DFT results

C₆H₁₀Br₂HgN₂S₄ [P1̄] was studied in r2SCAN+rVV10, where its occupation n_2p per C atom equals 2.7, its normalized first moment of the occupied C 2p projected density of states about the VBM equals -5.21 eV, its occupation n_3p per S atom equals 4.1, its normalized first moment of the occupied S 3p projected density of states about the VBM equals -2.32 eV, its occupation n_4p per Br atom equals 5.6 and its normalized first moment of the occupied Br 4p projected density of states about the VBM equals -0.87 eV.
PtPd₃Ba₄Te₄ [C2] was studied in DFT (PBEsol), where its avg. distance from Pd to its 3 NNs equals 2.664 Å and its avg. distance from Pt to its 3 NNs equals 2.668 Å.
Electron carriers in NbCuF₆ [Fm3̄m] was studied in HSE06 with spin–orbit coupling (remark: The electrons are so heavy that they may hop rather than move in bands, which the calculation assumes), where its Seebeck coefficient (1e+18 cm⁻³ doping, 300 K) equals -826 μV/K, its Seebeck coefficient (1e+19 cm⁻³ doping, 300 K) equals -627 μV/K, its Seebeck coefficient (1e+20 cm⁻³ doping, 300 K) equals -429 μV/K and its Seebeck coefficient (1e+21 cm⁻³ doping, 300 K) equals -233 μV/K.
Within DFT (r2SCAN), Cu5O4F [C2/c] is found to have a largest atom-resolved magnetic moment of 0.57 Bohr magnetons, a saturation magnetisation μ_0M_s of 0.00 T and a FM stabilisation energy against the most favourable competing order of -33 meV per magnetic atom.
Within DFT (r2SCAN), RhV2Se4 [C2/m] is found to have a partial DOS of Rh 4d states at EF per eV and Rh atom of 0.61, a partial DOS of V 3d states at EF per eV and V atom of 0.85 and a partial DOS of Se 4p states at EF per eV and Se atom of 0.16.
Within DFT (r2SCAN), PtPd₅Mg₆ [Cmmm] is found to have an average Bader volume per Mg atom of 5.4 Å³, an average Bader volume per Pd atom of 25.2 Å³ and an average Bader volume per Pt atom of 29.0 Å³.
Within DFT (r2SCAN), Al₅RhCr [P4/mmm] is found to have a reflectivity (450 nm) of 48 %, a reflectivity (550 nm) of 53 %, a reflectivity (633 nm) of 52 % and a reflectivity (650 nm) of 52 %.
the (1 1 0) B2 RuSc surface [Pm3̄m] was studied in r2SCAN+rVV10, where its work function equals 4.24 eV.
Fe4Ir5Ga [P4/mmm] was studied in DFT (r2SCAN), where its theoretical bandgap energy equals 0.00 eV.
SnGe₄Se₃Te₂ [I4mm] was studied in LAK, where its electron effective mass equals 0.20 m0.
MoTi₂C₃ [Pnma] was studied in DFT (r2SCAN) (remark: metallic, and in good metals electrons carry most of the heat), where its ratio of bulk modulus to shear modulus equals 1.36, its longitudinal sound velocity vL equals 9.55 km s⁻¹, its transverse acoustic velocity equals 5.82 km s⁻¹, its Debye-averaged speed of sound equals 6.43 km s⁻¹, its ΘD equals 884 K and its κ_min equals 2.5 W/mK.
Within Meep, on r2SCAN+U with the gap of HSE06, Rh₁₅FeO₂₄ [P1] is found to have a WGP extinction ratio at 365 nm of 39.1 dB and an optical transmission through the wire-grid polarizer (WGP) at 365 nm of 57 %.
Holes in potassium tetrahydridozincate [Pnma] was studied in r2SCAN with spin–orbit coupling, where its Seebeck coefficient (1e+18 cm⁻³ doping, 900 K) equals 770 μV/K, its Seebeck coefficient (1e+19 cm⁻³ doping, 900 K) equals 572 μV/K, its Seebeck coefficient (1e+20 cm⁻³ doping, 900 K) equals 374 μV/K and its Seebeck coefficient (1e+21 cm⁻³ doping, 900 K) equals 181 μV/K.
Within DFT (r2SCAN), Pd7Se2 [P21/c] is found to have a plasma frequency of 2.36 eV, a Fermi velocity vF (rms) of 2.68 ×10⁵ m/s, a product of electrical resistivity ρ and carrier mean free path λ of 25.5 ×10⁻¹⁶ Ω m², a minimum unscreened plasma frequency of 2.21 eV, a max. plasma freq. of 2.47 eV and a ρλ product along the best axis of 23.9 ×10⁻¹⁶ Ω m².
Within r2SCAN+rVV10, I4̄2d CuInS₂(110) with a Fm3̄m K₂SiF₆(110) overlayer is found to have a work per unit area to separate the interface into two free surfaces of 0.308 J/m², a shortest interatomic distance across the interface of 2.29 Å and an interface dipole potential step ΔV of -0.451 eV.
CuMo₂Ti [P4mm] was studied in DFT-LDA, where its volume per atom equals 14.2 Å³/atom.
Within DFT-LDA, GaInB₃As₅ [Cm] is found to have a theoretical bandgap energy of 0.28 eV.
Within r2SCAN+rVV10, RuPtNi2Al2 [P4mm] is found to have a heat of formation of -0.42 eV/atom.
AgSrTeF [P4/nmm] was studied in hybrid DFT (HSE06), where its high-frequency relative permittivity equals 5.50, its refractive index equals 2.35, its optical birefringence equals 0.277, its electronic zero-frequency reflectivity R(0) equals 0.162 and its αel equals 13.0 Å³ per formula unit.
The (100) surface of Sr2Pd [Pnma] (ending in Sr over Sr) was studied in DFT (r2SCAN), where its direction-averaged surface stress (tensile positive) equals 1.0 N/m.
Rb2O2 [P-62m] was studied in hybrid DFT (HSE06), where its theoretical direct gap Eg^dir equals 3.75 eV and its theoretical band gap with SOC equals 3.73 eV.
Within DFT (r2SCAN), InRu₂Y₂ [Immm] is found to have an In-site Vzz of 21.1 ×10²¹ V/m², an EFG asymmetry parameter η at the In site of 0.54, an abs(CQ) for In of 394 MHz and an In NQR frequency ν_NQR (highest line) of 64.0 MHz.
Within DFT (r2SCAN), the (0 1 0) ZrCu₂Rb₂S₄ surface [C2/m] (3.8 Å slab) is found to have a CBM depth below vacuum of 1.72 eV.
Zn₂Ba₂Sb₂O [P6₃/mmc] was studied in r2SCAN+rVV10, where its energy above hull (E_hull) equals 0.0 meV per atom, its cohesive energy per atom equals 3.68 eV/atom, its density equals 6.06 g/cm³ and its energy of formation including the spin-orbit interaction equals -1.354 eV/atom.